D022 VPt3 (I4/mmm); DFT-PBEsol; net moment 0.47 μB/formula unit